Simulation summary

CaY2Au4Zn (R-3m) was studied in r2SCAN, where its Au–Zn nearest-neighbor distance equals 2.86 angstrom, its Y–Au nearest-neighbor distance equals 2.91 angstrom and its Ca–Au nearest-neighbor distance equals 2.96 angstrom.
Within r2SCAN, CsNdNb2O7 (P4/mmm) is found to have a modulus of rigidity (G) of 46.9 GPa, a modulus of elasticity in tension of 118 GPa, a Poisson's ratio σ of 0.26, a mass per unit volume of 5.58 g/cm3, a bulk modulus under hydrostatic loading of 77.0 GPa and a universal anisotropy index A^U of 2.0.
Sn2CuIn (P4/mmm) was studied in LDA, where its lowest zone-centre optic mode frequency (negative when imaginary) equals -54.59 cm-1.
The Zr self-interstitial (Zr_i) in beta-BaZrF6 (in the growth that favours it most) was studied in r²SCAN with HSE06 band edges (remark: further charges may be stable), where its defect formation energy at mid-gap equals -4.24 eV.